With r2SCAN, we obtain for hexagonal Cu-Pb compound Cu3Pb (space group P6_3/mmc) a cell volume (Z = 2) of 122.8 Å³. With PBEsol, we obtain for cubic cesium silver bismuth bromide (Cs2AgBiBr6) (space group Fm-3m) a cell volume (40 atoms) of 1400 Å³. Calculations on triclinic EuIn16HfAs6Se36 (space group P1) with r2SCAN+rVV10 yield a cell volume (Z = 1) of 1648 Å³ and a volume per atom of 27.46 Å³. With r2SCAN+D4, we obtain for triclinic Li2H4TeO6 (space group P1) a cell volume (13 atoms) of 107.4 Å³ and a volume per atom of 8.260 Å³. With r2SCAN, we obtain for cubic Th-Pt compound ThPt63 (space group Fm-3m) a cell volume of 3971 Å³, a number of atoms in the cell of 256 and a volume per atom of 15.51 Å³. With r2SCAN, we obtain for hexagonal tantalum carbide (TaC) (space group P6_3/mmc) a cell volume of 52.31 Å³, a number of atoms in the cell of 4 and a volume per atom of 13.08 Å³. Calculations on tetragonal Sc-Pd-Sn compound Sc2Pd2Sn (space group P4/mbm) with PET-OMAD-S (machine-learned potential) yield a cell volume of 185.3 Å³, a number of formula units Z of 2 and a volume per atom of 18.53 Å³. With PBEsol, we obtain for trigonal WHfSi3C5 (space group P3m1) a cell volume of 118.4 Å³ and a number of atoms in the cell of 10. With optB88-vdW, we obtain for tetragonal SiP (space group I4mm) a cell volume of 67.21 Å³ and a number of formula units Z of 2. Calculations on Ba5Er8Zn4O21 (space group I4/m) with r2SCAN yield a cell volume (Z = 2) of 1053 Å³. Calculations on half-Heusler YNiBi with r2SCAN yield a cell volume of 268.4 Å³ and a number of atoms in the cell of 12. With r2SCAN, we obtain for tetragonal Zr-Cd compound ZrCd2 (space group I4_1/amd) a cell volume (Z = 8) of 512.2 Å³. Calculations on hexagonal lithium calcium nitride (LiCaN) (space group P-62m) with r2SCAN yield a cell volume (Z = 3) of 109.9 Å³. With r2SCAN+rVV10, we obtain for hexagonal potassium hafnium telluride (K2HfTe3) (space group P6_3/mcm) a cell volume of 421.0 Å³ and a number of formula units Z of 2. With r2SCAN, we obtain for tetragonal Fe-Ni-Cu compound FeNi2Cu (space group P4/mmm) a cell volume (4 atoms) of 44.52 Å³. Calculations on rhombohedral Ca2MgP2O8 (space group R-3m) with MACE-MPA-0 (machine-learned potential) yield a cell volume (hexagonal axes) of 443.6 Å³ and a number of formula units Z of 3. With PBEsol, we obtain for trigonal SiC (space group P3m1) a cell volume (Z = 5) of 103.2 Å³. With rVV10, we obtain for monoclinic In2Sb2Se3Te3 (space group C2/m) a cell volume (20 atoms) of 606.6 Å³ and a volume per atom of 30.33 Å³. Calculations on tetragonal Zr-Fe-Pd compound ZrFePd2 (space group I4/mmm) with PBEsol yield a cell volume of 121.2 Å³ and a number of atoms in the cell of 8. With r2SCAN+SOC, we obtain for tetragonal hafnium zirconium silver nitride (Hf2ZrAgN) (space group P4/mmm) a cell volume (Z = 1) of 86.48 Å³. Calculations on rhombohedral ZnNi2SbO6 (space group R3) with r2SCAN yield a cell volume (hexagonal axes, 30 atoms) of 309.0 Å³. Calculations on C14 TiMn2 with r2SCAN yield a cell volume (Z = 4) of 170.2 Å³. With PBEsol, we obtain for rhombohedral Cd3Pb4S3Se4 (space group R3m) a cell volume (hexagonal axes, Z = 3) of 1027 Å³. Calculations on hexagonal Al-W-Co compound AlWCo6 (space group P-6m2) with PET-OMat-S (machine-learned potential) yield a cell volume of 91.43 Å³, a number of atoms in the cell of 8 and a volume per atom of 11.43 Å³.